Computed values

Compound & Space group & Method & Remark & Result \\
\hline
calcium boride (CaB6) & Pm-3m, no. 221 & HSE06 + SOC & - & 300 K conductivity-to-relaxation-time ratio (undoped) 0.0026 ×10¹⁸ per Ω m s; 600 K conductivity-to-relaxation-time ratio (undoped) 0.25 ×10¹⁸ per Ω m s; 900 K conductivity-to-relaxation-time ratio (undoped) 1.5 ×10¹⁸ per Ω m s \\
ThGeTe & I4/mmm, no. 139 & HSE06 + SOC & - & 300 K conductivity-to-relaxation-time ratio (undoped) 110 ×10¹⁸ per Ω m s; 600 K conductivity-to-relaxation-time ratio (undoped) 160 ×10¹⁸ per Ω m s; 900 K conductivity-to-relaxation-time ratio (undoped) 200 ×10¹⁸ per Ω m s \\
strontium zinc zirconium sulfide (Sr2ZnZrS5) & Cmc21, no. 36 & r²SCAN + SOC & The undoped crystal's own electrons and holes change the coefficient by 10 μV/K or more up to 10¹⁸ per cm³ at 900 K, and the second set's often at heavier doping and lower temperature too. Those values hang on the gap, and on giving electrons and holes the same relaxation time. r2SCAN usually makes a gap too narrow. HSE06 gives these bands a gap of 1.73 eV & 600 K conductivity-to-relaxation-time ratio (undoped) 5.6e-05 ×10¹⁸ per Ω m s; 900 K conductivity-to-relaxation-time ratio (undoped) 0.0050 ×10¹⁸ per Ω m s \\
LaMg3Sb3 & R-3 & HSE06 + SOC & - & intrinsic a-axis conductivity per unit relaxation time (σ_a/τ) at T = 600 K 0.00070 ×10¹⁸ per Ω m s; intrinsic a-axis conductivity per unit relaxation time (σ_a/τ) at T = 900 K 0.029 ×10¹⁸ per Ω m s; conductivity-to-relaxation-time ratio (undoped, c direction, 600 K) 0.00075 ×10¹⁸ per Ω m s; conductivity-to-relaxation-time ratio (undoped, c direction, 900 K) 0.027 ×10¹⁸ per Ω m s \\
Ba5Cd2Sb4O2 & C2/m, no. 12 & HSE06 + SOC & - & 300 K conductivity-to-relaxation-time ratio (undoped) 0.0016 ×10¹⁸ per Ω m s; 600 K conductivity-to-relaxation-time ratio (undoped) 0.16 ×10¹⁸ per Ω m s; 900 K conductivity-to-relaxation-time ratio (undoped) 0.94 ×10¹⁸ per Ω m s \\
gamma-GaSe & R3m, no. 160 & HSE06 + SOC & - & 900 K conductivity-to-relaxation-time ratio (undoped) 0.00010 ×10¹⁸ per Ω m s \\
SrLaAsTe & R3m, no. 160 & HSE06 + SOC & - & 600 K conductivity-to-relaxation-time ratio (undoped) 0.00011 ×10¹⁸ per Ω m s; 900 K conductivity-to-relaxation-time ratio (undoped) 0.0078 ×10¹⁸ per Ω m s \\
Pt3In2 intermetallic & P63/mmc, no. 194 & r²SCAN + SOC & The undoped crystal's own electrons and holes change the coefficient by 10 μV/K or more up to 10²¹ per cm³ at 300 K, up to 10²¹ at 600 K and up to 10²¹ at 900 K, and the second set's often at heavier doping and lower temperature too. Those values, of which some even have their sign reversed, hang on the overlap, and on giving electrons and holes the same relaxation time & 300 K conductivity-to-relaxation-time ratio (undoped) 110 ×10¹⁸ per Ω m s; 600 K conductivity-to-relaxation-time ratio (undoped) 110 ×10¹⁸ per Ω m s; 900 K conductivity-to-relaxation-time ratio (undoped) 120 ×10¹⁸ per Ω m s \\
Sr8P5F & I-4, no. 82 & HSE06 + SOC & - & intrinsic a-axis conductivity per unit relaxation time (σ_a/τ) at T = 900 K 0.00012 ×10¹⁸ per Ω m s; conductivity-to-relaxation-time ratio (undoped, c direction, 900 K) 0.00023 ×10¹⁸ per Ω m s \\
Ca3GeN3 & R-3, no. 148 & HSE06 + SOC & - & intrinsic a-axis conductivity per unit relaxation time (σ_a/τ) at T = 900 K 0.0036 ×10¹⁸ per Ω m s; conductivity-to-relaxation-time ratio (undoped, c direction, 900 K) 0.0044 ×10¹⁸ per Ω m s \\
lithium samarium copper phosphide (LiSmCu2P2) & P-3m1, no. 164 & HSE06 hybrid DFT & - & intrinsic a-axis conductivity per unit relaxation time (σ_a/τ) at room temperature 54 ×10¹⁸ per Ω m s; intrinsic a-axis conductivity per unit relaxation time (σ_a/τ) at T = 600 K 56 ×10¹⁸ per Ω m s; intrinsic a-axis conductivity per unit relaxation time (σ_a/τ) at T = 900 K 60 ×10¹⁸ per Ω m s; conductivity-to-relaxation-time ratio (undoped, c direction, 300 K) 69 ×10¹⁸ per Ω m s; conductivity-to-relaxation-time ratio (undoped, c direction, 600 K) 71 ×10¹⁸ per Ω m s; conductivity-to-relaxation-time ratio (undoped, c direction, 900 K) 74 ×10¹⁸ per Ω m s \\
terbium palladium arsenide (TbPdAs) & Pnma, no. 62 & r²SCAN + SOC & The undoped crystal's own electrons and holes change the coefficient by 10 μV/K or more up to 10¹⁹ per cm³ at 300 K, up to 10²⁰ at 600 K and up to 10²⁰ at 900 K, and the second set's often at heavier doping and lower temperature too. Those values, of which some even have their sign reversed, hang on the overlap, and on giving electrons and holes the same relaxation time. r2SCAN can close a real gap. In the DFT code and without spin-orbit coupling, HSE06 gives these bands no gap & 300 K conductivity-to-relaxation-time ratio (undoped) 3.2 ×10¹⁸ per Ω m s; 600 K conductivity-to-relaxation-time ratio (undoped) 7.5 ×10¹⁸ per Ω m s; 900 K conductivity-to-relaxation-time ratio (undoped) 12 ×10¹⁸ per Ω m s \\
Bi2Te2Se & P21/m, no. 11 & HSE06 + SOC & - & 300 K conductivity-to-relaxation-time ratio (undoped) 0.17 ×10¹⁸ per Ω m s; 600 K conductivity-to-relaxation-time ratio (undoped) 2.1 ×10¹⁸ per Ω m s; 900 K conductivity-to-relaxation-time ratio (undoped) 6.2 ×10¹⁸ per Ω m s \\
palladium bismuth sulfide (Pd3Bi2S2) & C2/m, no. 12 & HSE06 + SOC & - & 300 K conductivity-to-relaxation-time ratio (undoped) 190 ×10¹⁸ per Ω m s; 600 K conductivity-to-relaxation-time ratio (undoped) 190 ×10¹⁸ per Ω m s; 900 K conductivity-to-relaxation-time ratio (undoped) 180 ×10¹⁸ per Ω m s \\
chalcopyrite ZnGeP2 & I-42d, no. 122 & HSE06 + SOC & - & 900 K conductivity-to-relaxation-time ratio (undoped) 9e-05 ×10¹⁸ per Ω m s \\
ZnSnSbAs & Cc, no. 9 & r²SCAN + SOC & The undoped crystal's own electrons and holes change the coefficient by 10 μV/K or more up to 10¹⁸ per cm³ at 300 K, up to 10¹⁹ at 600 K and up to 10¹⁹ at 900 K, and the second set's often at heavier doping and lower temperature too. Those values, of which some even have their sign reversed, hang on the gap, and on giving electrons and holes the same relaxation time. r2SCAN usually makes a gap too narrow. HSE06 gives these bands a gap of 0.45 eV & undoped σ/τ along the least conducting axis at room temperature 0.058 ×10¹⁸ per Ω m s; undoped σ/τ along the least conducting axis at 600 K 0.34 ×10¹⁸ per Ω m s; undoped σ/τ along the least conducting axis at 900 K 0.90 ×10¹⁸ per Ω m s \\
Ge2S3 & Pnma, no. 62 & r²SCAN + SOC & The undoped crystal's own electrons and holes change the coefficient by 10 μV/K or more up to 10¹⁹ per cm³ at 600 K and up to 10¹⁹ at 900 K, and the second set's often at heavier doping and lower temperature too. Those values, of which some even have their sign reversed, hang on the gap, and on giving electrons and holes the same relaxation time. r2SCAN usually makes a gap too narrow. HSE06 gives these bands a gap of 0.99 eV & 300 K conductivity-to-relaxation-time ratio (undoped) 0.00011 ×10¹⁸ per Ω m s; 600 K conductivity-to-relaxation-time ratio (undoped) 0.058 ×10¹⁸ per Ω m s; 900 K conductivity-to-relaxation-time ratio (undoped) 0.57 ×10¹⁸ per Ω m s \\
ordered CdTe0.2S0.8 & I-4m2, no. 119 & r²SCAN + SOC & The undoped crystal's own electrons and holes change the coefficient by 10 μV/K or more up to 10¹⁸ per cm³ at 900 K, and the second set's often at heavier doping and lower temperature too. Those values hang on the gap, and on giving electrons and holes the same relaxation time. r2SCAN usually makes a gap too narrow. HSE06 gives these bands a gap of 1.21 eV & 600 K conductivity-to-relaxation-time ratio (undoped) 0.0019 ×10¹⁸ per Ω m s; 900 K conductivity-to-relaxation-time ratio (undoped) 0.048 ×10¹⁸ per Ω m s \\
Ba2ZnSbP & P21/m, no. 11 & r²SCAN + SOC & The undoped crystal's own electrons and holes change the coefficient by 10 μV/K or more up to 10¹⁸ per cm³ at 600 K and up to 10¹⁹ at 900 K, and the second set's often at heavier doping and lower temperature too. Those values hang on the gap, and on giving electrons and holes the same relaxation time. r2SCAN usually makes a gap too narrow. HSE06 gives these bands a gap of 0.92 eV & 600 K conductivity-to-relaxation-time ratio (undoped) 0.019 ×10¹⁸ per Ω m s; 900 K conductivity-to-relaxation-time ratio (undoped) 0.26 ×10¹⁸ per Ω m s \\
yttrium scandium nitride (Y2ScN3) & P-3m1, no. 164 & HSE06 + SOC & - & intrinsic a-axis conductivity per unit relaxation time (σ_a/τ) at T = 600 K 0.00056 ×10¹⁸ per Ω m s; intrinsic a-axis conductivity per unit relaxation time (σ_a/τ) at T = 900 K 0.026 ×10¹⁸ per Ω m s; conductivity-to-relaxation-time ratio (undoped, c direction, 600 K) 0.00057 ×10¹⁸ per Ω m s; conductivity-to-relaxation-time ratio (undoped, c direction, 900 K) 0.027 ×10¹⁸ per Ω m s \\
InSbSe3 & Cmc21, no. 36 & HSE06 + SOC & - & conductivity-to-relaxation-time ratio (undoped, c direction, 300 K) 1.3e-05 ×10¹⁸ per Ω m s; conductivity-to-relaxation-time ratio (undoped, c direction, 600 K) 0.012 ×10¹⁸ per Ω m s; conductivity-to-relaxation-time ratio (undoped, c direction, 900 K) 0.15 ×10¹⁸ per Ω m s \\
La3Ta2N5Se2 & I4/mmm, no. 139 & HSE06 + SOC & - & 600 K conductivity-to-relaxation-time ratio (undoped) 0.0054 ×10¹⁸ per Ω m s; 900 K conductivity-to-relaxation-time ratio (undoped) 0.092 ×10¹⁸ per Ω m s \\
MgSnAsP & Cc, no. 9 & HSE06 + SOC & - & 900 K conductivity-to-relaxation-time ratio (undoped) 0.00011 ×10¹⁸ per Ω m s \\
barium indium oxide (Ba4In6O13) & Iba2, no. 45 & HSE06 + SOC & - & 900 K conductivity-to-relaxation-time ratio (undoped) 0.00017 ×10¹⁸ per Ω m s \\